Simulation summary

According to DFT-PBEsol, ordered Sc0.5Al0.5N (C2/m, monoclinic) (remark: doubtful: the cell and its end members may not have kept one structure) has an enthalpy of mixing ΔH_mix from the P63mc end members AlN and ScN of 119.7 meV per atom.